Simulation summary

## cubic perovskite CsCdF3 (space group Pm-3m), -1% biaxial strain in the (001) plane
HSE06@PBE results
theoretical E$_{g}$ (direct): 6.697 eV

## CsK$_{2}$P (space group Fm$\bar{3}$m)
DFT-PBEsol results
theoretical E$_{g}$ (direct): 1.266 eV